DFT results

orthorhombic EuNi5As3 (#63) by DFT-r2SCAN -> closest Ni–As contact distance 2.26 angstrom, closest Eu–As contact distance 3.10 angstrom
CeZnAsN (R-3m) by DFT-r2SCAN -> closest Ce–N contact distance 2.24 angstrom, closest Zn–As contact distance 2.45 angstrom
orthorhombic Cs2ZnBr4 (#62) by r2SCAN+rVV10 -> closest Zn–Br contact distance 2.39 angstrom, closest Cs–Br contact distance 3.56 angstrom
ScNpO4 (Cmmm) by r2SCAN+U -> closest Np–O contact distance 2.06 angstrom, closest Sc–O contact distance 2.08 angstrom
monoclinic Cs2Rb3F5 (#12) by DFT-r2SCAN -> closest Rb–F contact distance 2.62 angstrom, closest Cs–F contact distance 3.00 angstrom
tetragonal Co3Al2Si (#123) by DFT-r2SCAN -> closest Co–Si contact distance 2.36 angstrom, closest Co–Al contact distance 2.43 angstrom
ZrTaNb14 (Cmmm) by DFT-r2SCAN -> closest Nb–Nb contact distance 2.78 angstrom, closest Ta–Nb contact distance 2.89 angstrom, closest Zr–Nb contact distance 2.89 angstrom
trigonal KLiPbCl6 (#149) by r2SCAN+rVV10 -> closest Li–Cl contact distance 2.55 angstrom, closest Pb–Cl contact distance 2.55 angstrom, closest K–Cl contact distance 3.08 angstrom
triclinic C12H16Cl3Cu3N4 (#2) by r2SCAN+rVV10 -> closest H–C contact distance 1.08 angstrom, closest N–C contact distance 1.34 angstrom, closest N–Cu contact distance 1.91 angstrom, closest Cu–Cl contact distance 2.24 angstrom
monoclinic C4H14F6N2O6P2U2 (#14) by r2SCAN+rVV10 -> closest N–H contact distance 1.03 angstrom, closest H–C contact distance 1.09 angstrom, closest H–P contact distance 1.40 angstrom, closest P–O contact distance 1.52 angstrom, closest H–F contact distance 1.67 angstrom, closest U–F contact distance 2.18 angstrom
cubic K3AsS3 (#198) by r2SCAN+rVV10 -> closest As–S contact distance 2.27 angstrom, closest K–S contact distance 3.10 angstrom
orthorhombic NaHgOsO4 (#63) by r2SCAN+rVV10 -> closest Os–O contact distance 1.72 angstrom, closest Na–O contact distance 2.29 angstrom, closest Hg–O contact distance 3.24 angstrom
tetragonal MnRu3Al4 (#139) by DFT-r2SCAN -> closest Ru–Al contact distance 2.52 angstrom, closest Mn–Al contact distance 2.64 angstrom
V9Sb7O32 (P-1) by r2SCAN+U -> closest V–O contact distance 1.88 angstrom, closest Sb–O contact distance 1.94 angstrom
tetragonal Cu3Ag4 (#139) by DFT-r2SCAN -> closest Cu–Cu contact distance 2.46 angstrom, closest Cu–Ag contact distance 2.69 angstrom
rhombohedral K2LiAlF6 (R-3m) by DFT-r2SCAN -> closest Al–F contact distance 1.80 angstrom, closest Li–F contact distance 1.94 angstrom, closest K–F contact distance 2.73 angstrom
Y2Ru (P-62m) by DFT-r2SCAN -> closest Y–Ru contact distance 2.89 angstrom
tetragonal CsAg7S4 (#85) by DFT-r2SCAN -> closest Ag–S contact distance 2.42 angstrom, closest Cs–S contact distance 3.60 angstrom
tetragonal HfRh2Al5 (#139) by DFT-r2SCAN -> closest Rh–Al contact distance 2.47 angstrom, closest Hf–Al contact distance 2.87 angstrom
monoclinic La4Mg3Ni2 (#10) by DFT-r2SCAN -> closest Ni–Ni contact distance 2.55 angstrom, closest La–Ni contact distance 2.78 angstrom, closest Mg–Ni contact distance 3.09 angstrom, closest Mg–Mg contact distance 3.15 angstrom
cubic Fr2SCl6 (#225) by r2SCAN+rVV10 -> closest S–Cl contact distance 2.34 angstrom, closest Fr–Cl contact distance 3.65 angstrom
cubic double perovskite La2CoFeO6 by r2SCAN+U -> closest Co–O contact distance 1.89 angstrom, closest Fe–O contact distance 1.96 angstrom, closest La–O contact distance 2.72 angstrom
monoclinic SrZnF5 (#15) by DFT-r2SCAN -> closest Zn–F contact distance 1.83 angstrom, closest Sr–F contact distance 2.40 angstrom
orthorhombic TbNiAl2 (#63) by DFT-r2SCAN -> closest Ni–Al contact distance 2.44 angstrom, closest Tb–Ni contact distance 2.84 angstrom